Computed values

Calculations on YAuIn2 [I4/mmm] with r²SCAN yield a volume per atom of 23.0 Å^3/atom.